We ran r2SCAN+rVV10 on C6H4Ag2AsNO6 (P21) and found that its hole mass (along b) is 0.79 m_e and its hole mass (along a) is 2.1 m_e.

When NpBr₃Cl (Pmma) is calculated with r2SCAN+rVV10, the hole mass (along b) is 3.1 m_e, the hole mass (along c) is 38 m_e and the hole mass (along a) is 39 m_e.

We ran r2SCAN+rVV10 on CsLiTiBr₆ (P312) and found that its hole mass (in the ab plane) is 3.5 m_e.

We ran r2SCAN+U+rVV10 on Fe2InCl8 (Cm) and found that its hole mass (at 4° from c) is 3.7 m_e and its hole mass (along b) is 23 m_e.

We ran DFT-r2SCAN on RbKPt2O4 (Amm2) and found that its hole mass (along a) is 0.44 m_e.

We ran DFT-r2SCAN on K₂PbRh₂O₆ (C2/m) and found that its hole mass (at 2° from a) is 2.5 m_e, its hole mass (along b) is 4.5 m_e and its hole mass (at 2° from the normal to the ab plane) is 25 m_e.

When KAgAl₂Cl₈ (R-3) is calculated with r2SCAN+rVV10, the hole mass (in the ab plane) is 5.3 m_e.

We ran DFT-r2SCAN on RbAmW₂O₈ (C2/c) and found that its hole mass (along b) is 30 m_e and its hole mass (normal to the bc plane) is 49 m_e.

When Ba₈P₅I (I-4) is calculated with r2SCAN+rVV10, the hole mass (in the ab plane) is 1.8 m_e and the hole mass (along c) is 0.62 m_e.

We ran r2SCAN+U on Sr₃TiMo₂O₉ (C2) and found that its hole mass (along b) is 0.75 m_e, its hole mass (at 5° from [10−1]) is 8.2 m_e and its hole mass (at 14° from [101]) is 35 m_e.

When C₈H₁₀N₄O₅ (P-1) is calculated with r2SCAN+rVV10, the hole mass (at 5° from a) is 10 m_e and the hole mass (at 12° from the normal to the ac plane) is 28 m_e.

We ran r2SCAN+U+rVV10 on Tl2NiAs2O6 (P-1) and found that its hole mass (at 22° from [1−10]) is 1.3 m_e, its hole mass (at 23° from [10−1]) is 3.7 m_e and its hole mass (at 17° from [101]) is 6.7 m_e.